Computed values

When Cd4MgSe5 (space group R-3m) is calculated with PBEsol, the unit-cell volume (hexagonal axes) is 657.3 Å³ and the number of atoms in the cell is 30.
We ran r2SCAN on the aluminum gallium tungsten oxide AlGaWO₆ (space group P3̄1c) and found that its unit cell volume (18 atoms) is 178.3 Å³.
When Sn7Ge3PbSi (space group P3m1) is calculated with LDA, the cell volume is 350.7 Å³, the number of formula units Z is 1 and the volume per atom is 29.23 Å³.
We ran vdW-DF-cx on A15 Mo3Si (space group Pm-3n) and found that its unit-cell volume is 115.7 Å³ and its number of formula units Z is 2.
We ran PET-MAD-S 1.6 (machine-learned potential) on Cd3HgSe4 (space group R3m) and found that its cell volume V (hexagonal axes) is 698.2 Å³ and its number of formula units Z is 3.
When the magnesium ruthenium antimonide MgRu₂Sb (space group Fm3̄m) is calculated with r2SCAN, the unit cell volume is 244.3 Å³ and the number of formula units Z is 4.
When Al2Ga3N3O3 (space group Pmm2) is calculated with LDA, the volume of the unit cell (Z = 1) is 128.1 Å³.
When Ge-I is calculated with MACE-MPA-0 (machine-learned potential), the unit cell volume (8 atoms) is 187.1 Å³ and the volume per atom is 23.38 Å³.
We ran r2SCAN on bowieite (Rh₂S₃) and found that its unit-cell volume is 315.0 Å³ and its number of formula units Z is 4.
When the mercury zinc sulfide HgZnS₂ (space group Pmc2₁) is calculated with r2SCAN, the volume of the unit cell is 180.4 Å³, the number of atoms in the cell is 8 and the volume per atom is 22.55 Å³.
When ferroelectric CsH₂PO₄ is calculated with PBE+D3(BJ), the conventional cell volume (Z = 2) is 239.3 Å³ and the volume per atom is 14.95 Å³.
We ran r2SCAN on the zirconium vanadium germanide ZrVGe (space group I4/mmm) and found that its cell volume V (Z = 4) is 202.6 Å³.
We ran PBEsol on Zn3PBi (space group Pmm2) and found that its unit-cell volume (Z = 1) is 107.8 Å³.
When the manganese iron boride Mn₂FeB₂ (space group P4/mbm) is calculated with PBEsol, the cell volume (10 atoms) is 84.38 Å³.
When In3Al2BAs6 (space group Cm) is calculated with SOGGA11, the unit cell volume is 572.0 Å³ and the number of atoms in the cell is 24.
When HfTaWMo intermetallic (space group Pmmm) is calculated with r2SCAN, the unit cell volume is 69.58 Å³, the number of atoms in the cell is 4 and the volume per atom is 17.39 Å³.